Calculated properties

cubic Sc4C3 in I-43d, cubic; r2SCANh; cell volume V: 373.0 Å³; number of formula units Z: 4; volume per atom: 13.32 Å³